Simulation summary

We ran r²SCAN+rVV10 on Rb2PbSnBi2 in No. 156 and found that its m* of holes parallel to the (001) plane is 0.31 m_0 and its hole effective mass along the c axis is 0.16 m_0.
We ran r²SCAN+rVV10 on RbTlMgCl4 in No. 11 and found that its hole effective mass m_h* at 7° from [100] is 0.97 m_0, its effective mass of holes in the b direction is 6.8 m_0 and its hole effective mass at 7° from the c* axis is 8.2 m_0.
We ran r²SCAN+rVV10 on Tl2MnGeTe4 in No. 121 and found that its m* of holes parallel to the (001) plane is 0.39 m_0 and its hole effective mass along the c axis is 3.0 m_0.
We ran r²SCAN+rVV10 on Sr4NpN4 in No. 12 and found that its effective mass of holes in the b direction is 0.54 m_0, its effective hole mass along a direction tilted 8° from the normal to the b–c plane is 1.1 m_0 and its hole band mass in a direction inclined at 8° to [001] is 3.0 m_0.
When Ba6Rh5O15 in No. 155 is calculated with DFT-r2SCAN, the m* of holes parallel to the (001) plane is 15 m_0 and the hole effective mass along the c axis is 5.0 m_0.
When C28H24N6NiO4S4 in P-1 is calculated with r²SCAN+rVV10, the effective mass of holes in the b direction is 2.4 m_0.
We ran DFT-r2SCAN on Er2O2S in P-3m1 and found that its m* of holes parallel to the (001) plane is 0.74 m_0 and its hole effective mass along the c axis is 5.9 m_0.
We ran DFT-r2SCAN on CaWO4 (calcium wolframate) in No. 141 and found that its m* of holes parallel to the (001) plane is 5.4 m_0 and its hole effective mass along the c axis is 7.1 m_0.